Calculated properties

Compound  Symmetry  Theory  Result
vanadium(IV) oxide  C2  HSE  unit cell volume (24 atoms) 273.1 Å³
La2AuCu  Pm  GGA-PBEsol  cell volume V 101.5 Å³; number of atoms in the cell 4
Ga2SiO5  Pnnm  HSE  conventional cell volume 373.4 Å³; number of atoms in the cell 32
Nd(C4H10O4)Cl3·6H2O  P-1  r2SCAN+D4  cell volume 749.6 Å³; number of formula units Z 2
AlGa3PAs2Sb  Cm  PET-OMat-S (machine-learned potential)  conventional cell volume (16 atoms) 392.0 Å³
Pt2In2B  Immm  r²SCAN  unit cell volume (Z = 2) 167.3 Å³
Ba4BiAs  Cmcm  GGA-PBE  unit cell volume (Z = 4) 1019 Å³; volume per atom 42.47 Å³
Sn2BiScSe2S3  Cm  HSE  cell volume (Z = 2) 487.1 Å³
TcIrPtBe  P4mm  r²SCAN  volume of the conventional unit cell 50.80 Å³; number of atoms in the cell 4; volume per atom 12.70 Å³
NiZr2O5  Cmmm  r2SCAN+U  volume of the unit cell 2093 Å³; number of atoms in the cell 160
CsTlF2  Pmmn  r2SCAN+rVV10  unit cell volume (8 atoms) 185.0 Å³
AgRuF7  P21/m  r2SCAN+rVV10  unit cell volume 262.3 Å³; number of atoms in the cell 18; volume per atom 14.57 Å³
Au3Zn2Al  Cmmm  PET-OMat-S (machine-learned potential)  conventional cell volume 195.5 Å³; number of formula units Z 2; volume per atom 16.29 Å³
rutile (titanium(IV) oxide)  -  GGA-PBEsol  cell volume 62.06 Å³; number of atoms in the cell 6
HfSe2  P21/c  GGA-PBE  unit cell volume 284.4 Å³; number of atoms in the cell 12
FeSi2  Fm-3m  GGA-PBEsol  volume of the conventional unit cell (Z = 4) 152.4 Å³
CaYCdAg  F-43m  OFR2  cell volume (Z = 4) 393.7 Å³
stannite-type CZGeS  -  r2SCAN+rVV10  unit cell volume 292.8 Å³; number of formula units Z 2
Ge3Si5  Cm  Tersoff (force field)  unit cell volume 335.2 Å³; number of atoms in the cell 16
CoZr16Br31  R3m  r2SCAN+rVV10  cell volume (hexagonal axes) 3570 Å³; number of atoms in the cell 144; volume per atom 24.79 Å³
YAu2SnAl  P4/nmm  MS-B86bl  volume of the conventional unit cell 212.1 Å³; number of atoms in the cell 10
Au4CuAg4  I-42m  MACE-MPA-0 (machine-learned potential)  unit cell volume 335.9 Å³; number of atoms in the cell 18; volume per atom 18.66 Å³
lithium ditungstate  Imm2  GGA-PBE  volume of the conventional unit cell 777.7 Å³; number of atoms in the cell 22
VMoP2  Imm2  r2SCAN+D3(BJ)-ATM  conventional cell volume (8 atoms) 109.4 Å³
Ag5BiO5  C2/m  GGA-PBEsol  volume of the unit cell 310.5 Å³; number of formula units Z 2
Bi  P63/mmc  PET-OMAD-S (machine-learned potential)  unit-cell volume (2 atoms) 60.09 Å³; volume per atom 30.04 Å³
ZrUS2Se2  Pmn21  GGA-PBEsol  volume of the conventional unit cell 234.4 Å³; number of atoms in the cell 12
AsTe2  C2/m  r2SCAN+D4  unit-cell volume 354.7 Å³; number of atoms in the cell 12
Sc4Ag2LiMg  Amm2  PET-OMat-S (machine-learned potential)  cell volume 334.9 Å³; number of formula units Z 2
RbZnFe2Br8  C2/m  r2SCAN+U+rVV10  volume of the conventional unit cell (24 atoms) 746.2 Å³; volume per atom 31.09 Å³
δ-caesium lead triiodide  Pnma  BEEF-vdW  cell volume 1003 Å³; number of atoms in the cell 20; volume per atom 50.16 Å³
RbKCl2  R-3m  GGA-PBEsol  cell volume (hexagonal axes) 390.0 Å³; number of atoms in the cell 12